First-principles data

With rVV10, we obtain for a sheet of Bi₂O₂BrI in P4mm, No. 99 (1 ML) a directional harmonic mean hole mass ⟨1/mh*⟩⁻¹ of 0.467 m_e.